| Formula | Theory | Remark | Result |
|---|---|---|---|
| YInO3/BaTiO3 on LaScO3(001) | a dielectric-dependent hybrid + SOC | - | VBO (first layer relative to the second layer) -0.152 eV; calculated Eg(first layer) 4.737 eV; calculated Eg(second layer) 3.100 eV |
| GaAs1−xPx (x = 0.0625)/InxAl1−xP (x = 0.4375) heterostructure, coherently strained to (001)-oriented GaAs | HSE06 + SOC | - | VBO (first layer relative to the second layer) 0.784 eV; calculated Eg(first layer) 1.354 eV; calculated Eg(second layer) 2.177 eV |
| KTaO3/SrZrxGe1−xO3 (x = 0.25) heterostructure, coherently strained to (001)-oriented SrZr0.25Ge0.75O3 | a dielectric-dependent hybrid + SOC | - | VBO (first layer relative to the second layer) -0.175 eV; calculated Eg(first layer) 3.871 eV; calculated Eg(second layer) 4.784 eV |
| AgTaO3/PbTiO3 heterostructure, coherently strained to (001)-oriented SrTiO3 | a dielectric-dependent hybrid + SOC | - | VBO (first layer relative to the second layer) -0.567 eV; calculated Eg(first layer) 3.285 eV; calculated Eg(second layer) 2.410 eV |
| KxNa1−xNbO3 (x = 0.5)/K0.5Ag0.5Ta0.25Nb0.75O3 heterostructure, coherently strained to (001)-oriented K0.5Ag0.5Ta0.25Nb0.75O3 | a dielectric-dependent hybrid + SOC | - | VBO (first layer relative to the second layer) -0.229 eV; calculated Eg(first layer) 3.016 eV; calculated Eg(second layer) 2.798 eV |
| BaSn0.75Ti0.25O3/KTaO3 on BaSn0.75Ti0.25O3(001) | a dielectric-dependent hybrid + SOC | - | VBO (first layer relative to the second layer) -0.461 eV; calculated Eg(first layer) 4.315 eV; calculated Eg(second layer) 3.549 eV |
| β-(AlxGa1−x)2O3 (x = 0.25)/β-Al1.25In0.25Ga0.5O3 heterostructure, coherently strained to (−201)-oriented β-Al0.5Ga1.5O3 | a dielectric-dependent hybrid + SOC | this method failed a lab check: barrier for holes | VBO (first layer relative to the second layer) 0.050 eV |
| InSb/ZnxMg1−xTe (x = 0.1875) heterostructure, coherently strained to (110)-oriented InSb | HSE06 + SOC | - | VBO (first layer relative to the second layer) 1.284 eV; calculated Eg(first layer) 0.077 eV; calculated Eg(second layer) 2.496 eV |